* Sr₃CrO₅ (P4/ncc, tetragonal), element: O: r2SCAN+U energy of a vacancy of O in a face 3.48 eV